DFT results

- WCu6SiS8 (space group P63mc), at a temperature of 300 K: r²SCAN 50% quantile of the κL-weighted phonon frequency distribution for a 100 nm grain size 43 1/cm, 90% quantile of the κL-weighted phonon frequency distribution for a 100 nm grain size 61 1/cm
- BaZnC2N4 (space group Pbca), at a temperature of 300 K: r²SCAN 90% quantile of the κL-weighted phonon frequency distribution for a 100 nm grain size 89 1/cm